First-principles data

Task: estimate the r2SCAN meta-GGA result for ZnRu<sub>2</sub>O<sub>4</sub> in Fd-3m, no. 227.
Answer: formation energy -1.12 eV per atom

Q: What does r2SCAN meta-GGA give for L21 ScCo<sub>2</sub>Ge?
A: The formation energy is -0.41 eV per atom.

Task: estimate the PET-OMAD-S (machine-learned potential) result for Heusler ZrCu<sub>2</sub>Al.
Answer: formation energy -0.37 eV per atom

Q: What does r2SCAN meta-GGA give for KBC<sub>7</sub> in Amm2, no. 38?
A: The formation energy is -0.13 eV per atom.

Task: estimate the r2SCAN+rVV10 result for KTi3Cl6 in R-3.
Answer: formation energy -1.78 eV per atom

Task: estimate the r2SCAN+rVV10 result for CsScH2As2O8 in P21/c.
Answer: formation energy -1.96 eV per atom

Q: What does r2SCAN meta-GGA give for LaRhSbO<sub>6</sub> in P312, no. 149?
A: The formation energy is -2.00 eV per atom.

Q: What does PET-OMAD-S (machine-learned potential) give for Zr<sub>2</sub>NbB<sub>6</sub> in R-3m, no. 166?
A: The formation energy is -1.00 eV per atom.

Q: What does r2SCAN+D4 give for CuNbOCl<sub>4</sub> in C2, no. 5?
A: The formation energy is -1.56 eV per atom.

Q: What does r2SCAN meta-GGA give for Ti<sub>2</sub>NbVN<sub>4</sub> in Cmmm, no. 65?
A: The formation energy is -1.53 eV per atom.

Task: estimate the r2SCAN meta-GGA result for ErFe4P2 in P42/mnm.
Answer: formation energy -0.66 eV per atom

Q: What does r2SCAN meta-GGA give for Li<sub>2</sub>FeInO<sub>4</sub> in Pm, no. 6?
A: The formation energy is -1.87 eV per atom.

Task: estimate the r2SCAN meta-GGA result for Ca<sub>3</sub>Y<sub>2</sub>Te<sub>6</sub> in R-3m, no. 166.
Answer: formation energy -1.79 eV per atom

Q: What does r2SCAN meta-GGA give for lead metatantalate (PbTa<sub>2</sub>O<sub>6</sub>) in P-31m, no. 162 (remark: doubtful: it includes the strain energy of another functional's geometry)?
A: The formation energy is -2.78 eV per atom.

Q: What does r2SCAN+rVV10 give for Cs<sub>4</sub>MgBi<sub>2</sub> in R-3m, no. 166?
A: The formation energy is -0.50 eV per atom.

Q: What does r2SCAN+U give for Ca4Mn3O7 in R-3m?
A: The formation energy is -2.70 eV per atom.